DFT results

According to HSE06, O on P's site in GaAl3P4 in P-43m has a PL band width W(300 K) for hole capture by the 0 state of 0.42 eV. At the r2SCAN with HSE06 band edges level, a vacant Ba site (Va_{Ba}) in ScBaRbSi₃O₉ in P2₁/c, No. 14 (remark: further charges may be stable) shows a PL FWHM (300 K, electron capture, initial charge -1) of 0.80 eV. According to r2SCAN with HSE06 band edges, F on the O site (F_{O}) in ZrSi₂O₆ in C2/c, No. 15 (8f lattice site located at 0.14, 0.26, 0.21) (remark: further charges may be stable) has a PL band width W(300 K) for hole capture by the 0 state of 0.74 eV. At the r2SCAN with HSE06 band edges level, Si on B's site in BaAl(BO3)F2 in P-62c shows a PL band width W(300 K) for hole capture by the -1 state of 0.85 eV. At the r2SCAN+rVV10 with HSE06 band edges level, N on the S site (N_{S}) in strontium trisulfide in Aea2, No. 41 (on the 8b lattice site at 0.14, 0.17, 0.64) (remark: further charges may be stable) shows a PL FWHM (300 K, electron capture, initial charge 0) of 0.40 eV. According to r2SCAN with HSE06 band edges, vanadium on the Zn site in zinc beryllium oxide (Zn₂BeO₃) in Imm2, No. 44 (remark: further charges may be stable) has a PL FWHM (300 K, electron capture, initial charge +2) of 0.69 eV. According to r2SCAN with HSE06 band edges, N on the O site (N_{O}) in kyanite-type Al₂GeO₅ in P1̄, No. 2 (2i site at (0.25, 0.51, 0.73)) (remark: further charges may be stable) has a PL band width W(300 K) for hole capture by the -1 state of 0.73 eV. At the r2SCAN with HSE06 band edges level, vanadium on the Te site in SrBa₂TeO₆ in R3̄, No. 148 (remark: further charges may be stable) shows a PL FWHM (300 K, electron capture, initial charge 0) of 0.80 eV. At the r2SCAN with HSE06 band edges level, N on the Se site (N_{Se}) in thallium platinum selenide (TlPt₂Se₃) in P3̄m1, No. 164 shows a PL band width W(300 K) for hole capture by the -1 state of 0.26 eV. According to r2SCAN+rVV10 with HSE06 band edges, Zr on the Y site (Zr_{Y}) in barium yttrium copper selenide (BaYCuSe₃) in Cmcm, No. 63 (remark: further charges may be stable) has a PL band width W(300 K) for hole capture by the 0 state of 0.28 eV. At the r2SCAN with HSE06 band edges level, Ga vacancy in Ga7AlO12 in P-1 (site 2i at 0.09 0.09 0.7) shows a PL FWHM (300 K, electron capture, initial charge -2) of 0.70 eV. At the HSE06 level, Fe on the Ti site (Fe_{Ti}) in tetragonal barium titanate (remark: By its imaginary polar vibration the perfect crystal would distort at 0 K, and these numbers are for the undistorted form) shows a PL band width W(300 K) for hole capture by the -2 state of 0.66 eV. At the r2SCAN with HSE06 band edges level, Mn on the Mg site (Mn_{Mg}) in barium magnesium oxide (BaMgO₂) in P4/nmm, No. 129 shows a PL FWHM (300 K, electron capture, initial charge +2) of 0.78 eV. At the r2SCAN with HSE06 band edges level, an O interstitial (Oᵢ) in beta-dicalcium silicate in P2₁/c, No. 14 (remark: further charges may be stable) shows a PL FWHM (300 K, electron capture, initial charge -1) of 0.91 eV. At the r2SCAN with HSE06 band edges level, O on F's site in Rb2ThF6 in P-62m (site 3f at 0.22 0 0) shows a PL FWHM (300 K, electron capture, initial charge 0) of 0.83 eV. At the r2SCAN+rVV10 with HSE06 band edges level, vanadium on the Al site in AlAgSiSe₄ in I4̄, No. 82 shows a PL band width W(300 K) for hole capture by the -1 state of 0.33 eV. At the r2SCAN+rVV10 with HSE06 band edges level, a vacant Mg site (Va_{Mg}) in magnesium cadmium sulfide (MgCd₄S₅) in I4̄, No. 82 shows a PL FWHM (300 K, electron capture, initial charge -1) of 0.39 eV. According to r2SCAN+rVV10 with HSE06 band edges, Sb on the Te site (Sb_{Te}) in InGeTe₃ in R3̄, No. 148 has a PL FWHM (300 K, electron capture, initial charge 0) of 0.23 eV. At the r2SCAN with HSE06 band edges level, In on the Ta site (In_{Ta}) in B-tantalum pentoxide in C2/c, No. 15 (remark: further charges may be stable) shows a PL FWHM (300 K, electron capture, initial charge -1) of 0.74 eV. According to r2SCAN with HSE06 band edges, C on the O site (C_{O}) in orthorhombic aluminum molybdate (on the 8d position, fractional coordinates 0.02, 0.18, 0.42) (remark: further charges may be stable) has a PL FWHM (300 K, electron capture, initial charge +2) of 0.70 eV. According to r2SCAN+rVV10 with HSE06 band edges, a vacant Al site (Va_{Al}) in lithium aluminum telluride in I4̄2d, No. 122 has a PL FWHM (300 K, electron capture, initial charge -2) of 0.36 eV. According to r2SCAN+rVV10 with HSE06 band edges, a vacant Cs site (Va_{Cs}) in cesium sodium erbium chloride (Cs₂NaErCl₆) in Fm3̄m, No. 225 (remark: further charges may be stable) has a PL FWHM (300 K, electron capture, initial charge 0) of 0.77 eV. At the r2SCAN+rVV10 with HSE06 band edges level, N on the S site (N_{S}) in Rb₂GeS₃ in C2/m, No. 12 (on the 4g position, fractional coordinates 0, 0.26, 0) shows a PL FWHM (300 K, electron capture, initial charge 0) of 0.52 eV. According to r2SCAN with HSE06 band edges, N on the O site (N_{O}) in sodium orthogermanate in P1̄, No. 2 (2i site at (0.35, 0.85, 0.93)) has a PL band width W(300 K) for hole capture by the -1 state of 0.64 eV. According to r2SCAN with HSE06 band edges, a vacant O site (Va_{O}) in double perovskite NbInSr₂O₆ in P2₁/c, No. 14 (on the 4e position, fractional coordinates 0.26, 0.73, 0.46) has a PL band width W(300 K) for hole capture by the +1 state of 0.65 eV. At the r2SCAN with HSE06 band edges level, an O interstitial (Oᵢ) in bixbyite indium oxide in Ia3̄, No. 206 shows a PL FWHM (300 K, electron capture, initial charge +1) of 0.59 eV. At the r2SCAN with HSE06 band edges level, Ti on the Si site (Ti_{Si}) in beta-silicon nitride shows a PL band width W(300 K) for hole capture by the -1 state of 0.67 eV. At the HSE06 level, O vacancy in Dy2O3 in Ia-3 shows a PL band width W(300 K) for hole capture by the +1 state of 0.60 eV. According to r2SCAN with HSE06 band edges, Co on the Sb site (Co_{Sb}) in barium antimonate in P3̄1m, No. 162 (remark: further charges may be stable) has a PL FWHM (300 K, electron capture, initial charge 0) of 0.58 eV. According to r2SCAN with HSE06 band edges, a vacant Er site (Va_{Er}) in potassium erbium oxide (KErO₂) in R3̄m, No. 166 has a PL FWHM (300 K, electron capture, initial charge -2) of 0.62 eV. According to r2SCAN with HSE06 band edges, Li on the Ca site (Li_{Ca}) in CaGeSiO₅ in C2/c, No. 15 (remark: further charges may be stable) has a PL FWHM (300 K, electron capture, initial charge 0) of 0.78 eV. According to r2SCAN with HSE06 band edges, a vacant Zn site (Va_{Zn}) in cadmium zinc selenide (CdZn₇Se₈) in F4̄3m, No. 216 (on the 4b lattice site at 0.5, 0.5, 0.5) has a PL FWHM (300 K, electron capture, initial charge -1) of 0.34 eV.